Computed values

[r2SCAN] tetragonal BaLa5Zn4 (P4/mmm): V/N = 30.9 Å³/atom
[HSE06] m-hafnium dioxide, N_O–Si_Hf center: binding energy Eb for Fermi level in the middle of the gap (energy released on pairing) = 0.52 eV, binding energy Eb for neutral pair from neutral constituents (energy released on pairing) = 0.82 eV
[r2SCAN] Ba5Rh2Au (I4/mcm): D(EF) = 0.81 per eV per atom
[r2SCAN] cubic Ir7Al (Fm-3m): theoretical E_gap = 0.00 eV
[HSE06] Li8Mg48Sc7GaO64 (I4/mmm): theoretical E_gap = 6.10 eV
[r2SCAN] hexagonal ScMg2Zn6 (P6/mmm): absorption cross section per unit volume of a small sphere in water from 400 to 700 nm = 14 μm²/μm³, absorption cross section per unit volume of a small sphere in water from 700 to 1350 nm = 2.6 μm²/μm³
[r2SCAN] triclinic NaPr3Ge4O13 (P-1): per-atom electron population of the occupied O(2p) states = 5.0, occupied O 2p band center relative to the valence band maximum = -2.01 eV
[r2SCAN+rVV10] 1L ZrS2/Pt(111): unrelaxed work of separation W_sep = 1.314 J/m^2, interfacial spacing = 2.166 Å, contact work function = 5.838 eV, change in vacuum level upon adsorption of the 2D material = -0.311 eV
[r2SCAN+SOC] Hf2S (P63/mmc), Cu substituting for Hf, 1 in 16: DOS within ~0.4 eV of EF = 0.347 states/eV per atom
[HSE06] (1 0 0)-oriented tetragonal MgLaIrGe2 surface (I-4m2), d_slab = 12.5 Å (remark: doubtful: it includes the strain energy of another functional's geometry): surface formation energy = 1.34 J/m^2
[r2SCAN+rVV10] monoclinic Na3SmTm2Se6 (C2/m): shortest Tm–Se bond length = 2.83 Å, shortest Sm–Se bond length = 2.90 Å, shortest Na–Se bond length = 2.95 Å
[r2SCAN] Nb3Rh3Ir2 (Pmmm): absorption cross section per unit volume of a small sphere in water from 400 to 700 nm = 7.7 μm²/μm³, absorption cross section per unit volume of a small sphere in water from 700 to 1350 nm = 3.0 μm²/μm³
[r2SCAN + spin-orbit coupling] cubic vacancy-ordered double perovskite rubidium hexaiodostannate(IV), n-type conduction (remark: The undoped crystal's own electrons and holes change the coefficient by 10 μV/K or more up to 10¹⁸ per cm³ at 300 K, up to 10¹⁹ at 600 K and up to 10¹⁹ at 900 K, and the second set's often at heavier doping and lower temperature too. Those values hang on the gap, and on giving electrons and holes the same relaxation time. r2SCAN usually makes a gap too narrow. HSE06 gives these bands a gap of 0.56 eV): thermopower at 900 K for a doping level of 1e+18 cm⁻³ = -75 μV/K, thermopower at 900 K for a doping level of 1e+19 cm⁻³ = -93 μV/K, thermopower at 900 K for a doping level of 1e+20 cm⁻³ = -110 μV/K
[r2SCAN] tetragonal SrAg2In2 (I4/mmm): plasma energy = 5.10 eV, vF,rms = 7.84 ×10⁵ m/s, λ × ρ0 = 16.1 ×10⁻¹⁶ Ω m², minimum plasma energy ħω_p = 4.92 eV, highest plasma frequency ωp in any direction = 5.46 eV, ρ0λ along the best axis = 16.0 ×10⁻¹⁶ Ω m²
[r2SCAN] Ba3BiSb2O9 (P-3m1): electric field gradient Vzz at Bi = -7.30 ×10²¹ V/m², asymmetry parameter η of the Bi EFG tensor = 0.00, magnitude of CQ(Bi) = 74.5 MHz, highest Bi NQR frequency = 12.4 MHz, electric field gradient Vzz at Sb = -3.96 ×10²¹ V/m², asymmetry parameter η of the Sb EFG tensor = 0.00
[HSE06] orthorhombic SrPbGeO4 (P2_12_12_1), neutral V_O center, μ_O at the O-rich limit: E_f = 3.67 eV